First-principles data

| Compound | Symmetry | System | Method | Remark | Result |
|---|---|---|---|---|---|
| GaRuO4 | P21/c | u: 3.4, j: 0.41, double counting: following, bands: r2scan, kelvin: 400 | r2SCAN+DMFT at 400 K with U = 3.4 eV and J = 0.41 eV | - | magnetic-ion contribution to the states at the poorer edge of the DMFT gap (0 if there is no gap or a wide band sets it) 0.00 % |
| Cu4 Ni1 Sn1 | Pmmn, no. 59 | - | r²SCAN | - | ρλ product along the least favorable axis 10.2 ×10⁻¹⁶ Ω m² |
| Ba1 Ge7 O24 Tm6 | P2₁/m, no. 11 | - | r2SCAN shifted to the HSE06 gap | - | RI (long-wavelength limit) 1.77; high-frequency dielectric constant ε∞ 3.14; n(589 nm) 1.79; Δn(λ → ∞) 0.022; refractive-index anisotropy at 589 nm 0.023; Abbe number Vd 54 |
| F1 La1 Te1 | P6₃/mmc, no. 194 | free holes | r2SCAN + SOC | The undoped crystal's own electrons and holes change the coefficient by 10 μV/K or more up to 10¹⁸ per cm³ at 900 K, and the second set's often at heavier doping and lower temperature too. Those values hang on the gap, and on giving electrons and holes the same relaxation time. r2SCAN usually makes a gap too narrow. HSE06 gives these bands a gap of 1.36 eV | maximum PF/τ at room temperature 4.0 ×10¹⁰ W/(m K² s); maximum PF/τ at 600 K 14 ×10¹⁰ W/(m K² s); maximum PF/τ at 900 K 29 ×10¹⁰ W/(m K² s) |
| Bi1 Ca2 Ir1 O6 | R3̄, no. 148 | - | r²SCAN | - | Ca-site Vzz 3.48 ×10²¹ V/m²; Ca quadrupolar asymmetry parameter ηQ 0.00; absolute value of the nuclear quadrupole coupling constant of calcium 3.44 MHz; highest pure quadrupole resonance frequency of calcium 0.736 MHz; Bi quadrupolar asymmetry parameter ηQ 0.00 |
| Ga1 In3 S2 Se2 | Pm, no. 6 | - | PBEsol | - | me* 0.22 m_e |
| FeNi4Pt3 | C2/m | - | r2SCAN + SOC | - | total spin magnetisation (μ₀M_spin) 0.81 T |
| Br1 Fr2 H1 | R3̄m, no. 166 | - | r2SCAN+rVV10 | - | effective mass of conduction electrons within the a–b plane 0.44 m_e; effective electron mass in the c direction 0.51 m_e |